Computed values

LiNi3AlO5 (Cm) by HSE06 -> net magnetic moment μ 0.00 μB/atom
Na3WH8 (I-42m) by r2SCAN -> E above hull 6 meV per atom, cohesive energy 2.71 eV per atom, ρ 3.48 g/cm^3, formation energy per atom including spin-orbit coupling -0.219 eV per atom
AgMg(110) on Ti2N(101) (anti-rutile structure) by r2SCAN+rVV10 -> work of separation 2.24 J m-2, interfacial work of adhesion (bounded above by 2γ of the metal) 2.18 J m-2, equilibrium wetting angle θ$_{eq}$ 0 degrees, separation between the metal and substrate slabs 1.94 Å
Ba6 Mg1 Se8 Zn1 (No. 155) by HSE06 -> formation energy -1.95 eV per atom
Ba2 S1 (No. 129) by r2SCAN -> bulk modulus K 21 GPa
Al4 Co1 Ru2 (No. 166), under uniaxial strain of +1% in the [11$\bar{2}$0] direction by PBEsol (remark: without LO-TO splitting) -> ω$_{max}$(Γ) 354 1/cm
Cu1 Hf4 Ir3 (No. 25) by r2SCAN -> calculated bandgap 0.00 eV
Li1 N4 P1 Zn3 (No. 215) by r2SCAN -> modulus of elasticity in shear 98 GPa, E 250 GPa